Computed values

| Crystal | Symmetry | Theory | Compression modulus [GPa] |
|---|---|---|---|
| Sc3BSn | Pm-3m | PET-OMAD-S (machine-learned potential) | 84 |